Computed values

Q: What does MACE-MPA-0 (machine-learned potential) give for ideal beta-cristobalite GeO2 (Fd-3m)?
A: The cell volume V is 512.8 Å³ and the number of formula units Z is 8.

Task: estimate the PET-MAD-S 1.6 (machine-learned potential) result for Br1 Cs1 F1 (I4/mmm, no. 139).
Answer: cell volume V (12 atoms) 372.4 Å³

Task: estimate the HSE06 result for MgSb2Te4 (R-3m).
Answer: cell volume V (hexagonal axes) 677.2 Å³ and number of atoms in the cell 21

Q: What does r²SCAN give for As5 B2 Ga3 (I$\bar{4}$m2, no. 119)?
A: The cell volume V is 377.0 Å³ and the number of formula units Z is 2.

Q: What does r²SCAN give for Au1 Bi1 Te1 (P2$_1$3, no. 198)?
A: The cell volume V is 337.9 Å³ and the number of atoms in the cell is 12.

Task: estimate the r2SCAN+D3(BJ) result for C3 Si2 (Imma, no. 74).
Answer: cell volume V (20 atoms) 219.0 Å³

Task: estimate the PBE result for CoPd (P4/mmm).
Answer: cell volume V 26.74 Å³ and number of atoms in the cell 2

Q: What does r2SCAN+U+rVV10 give for Ni1 O5 P1 Sb1 (P$\bar{1}$, no. 2)?
A: The cell volume V (16 atoms) is 192.5 Å³.